DFT results

Calculations on holes in La5YN6 (space group C2/m, No. 12) with r2SCAN with spin–orbit coupling (remark: The undoped crystal's own electrons and holes change the coefficient by 10 μV/K or more up to 10¹⁸ per cm³ at 300 K, up to 10²⁰ at 600 K and up to 10²⁰ at 900 K, and the second set's often at heavier doping and lower temperature too. Those values, of which some even have their sign reversed, hang on the gap, and on giving electrons and holes the same relaxation time. r2SCAN usually makes a gap too narrow. HSE06 gives these bands a gap of 0.74 eV) yield a maximum power factor per unit relaxation time (PF/τ) for Seebeck magnitudes ≥ 100 μV/K at 300 K of 23 ×10¹⁰ W/(m K² s).
Calculations on holes in L21 Ru2VGa with HSE06 with spin–orbit coupling yield a maximum power factor per unit relaxation time (PF/τ) for Seebeck magnitudes ≥ 100 μV/K at 600 K of 18 ×10¹⁰ W/(m K² s).
Calculations on conduction electrons in ordered Ba1.5Sr1.5SbN (space group P63/mmc, No. 194) with r2SCAN with spin–orbit coupling (remark: The undoped crystal's own electrons and holes change the coefficient by 10 μV/K or more up to 10¹⁸ per cm³ at 900 K, and the second set's often at heavier doping and lower temperature too. Those values hang on the gap, and on giving electrons and holes the same relaxation time. r2SCAN usually makes a gap too narrow. HSE06 gives these bands a gap of 1.25 eV) yield a peak relaxation-time-normalized power factor at 300 K of 8.4 ×10¹⁰ W/(m K² s), a peak relaxation-time-normalized power factor at 600 K of 24 ×10¹⁰ W/(m K² s) and a peak relaxation-time-normalized power factor at 900 K of 39 ×10¹⁰ W/(m K² s).
Calculations on electrons in Sr3(BO3)As (space group P63/mmc) with r2SCAN with spin–orbit coupling yield a peak relaxation-time-normalized power factor at 600 K of 35 ×10¹⁰ W/(m K² s) and a peak relaxation-time-normalized power factor at 900 K of 50 ×10¹⁰ W/(m K² s).
With r2SCAN with spin–orbit coupling, we obtain for holes in DyPt3B (space group P4mm, No. 99) (remark: The undoped crystal's own electrons and holes change the coefficient by 10 μV/K or more up to 10²¹ per cm³ at 300 K, up to 10²¹ at 600 K and up to 10²¹ at 900 K, and the second set's often at heavier doping and lower temperature too. Those values, of which some even have their sign reversed, hang on the overlap, and on giving electrons and holes the same relaxation time. r2SCAN can close a real gap. In the DFT code and without spin-orbit coupling, HSE06 gives these bands no gap) a peak relaxation-time-normalized power factor at 300 K of 0.20 ×10¹⁰ W/(m K² s), a peak relaxation-time-normalized power factor at 600 K of 0.64 ×10¹⁰ W/(m K² s) and a peak relaxation-time-normalized power factor at 900 K of 1.3 ×10¹⁰ W/(m K² s).
With HSE06 with spin–orbit coupling, we obtain for holes in Cu4SiP8 (space group I41/a, No. 88) a peak relaxation-time-normalized power factor at 300 K of 17 ×10¹⁰ W/(m K² s), a peak relaxation-time-normalized power factor at 600 K of 38 ×10¹⁰ W/(m K² s) and a peak relaxation-time-normalized power factor at 900 K of 55 ×10¹⁰ W/(m K² s).
With HSE06, we obtain for holes in TmAgTe2 (space group P-421m) a maximum power factor per unit relaxation time (PF/τ) for Seebeck magnitudes ≥ 100 μV/K at 300 K of 2.5 ×10¹⁰ W/(m K² s) and a maximum power factor per unit relaxation time (PF/τ) for Seebeck magnitudes ≥ 100 μV/K at 600 K of 19 ×10¹⁰ W/(m K² s).
With HSE06 with spin–orbit coupling, we obtain for electrons in Na(CH4ON2)Cl·H2O (space group C2) a peak relaxation-time-normalized power factor at 300 K of 3.1 ×10¹⁰ W/(m K² s), a peak relaxation-time-normalized power factor at 600 K of 8.6 ×10¹⁰ W/(m K² s) and a peak relaxation-time-normalized power factor at 900 K of 15 ×10¹⁰ W/(m K² s).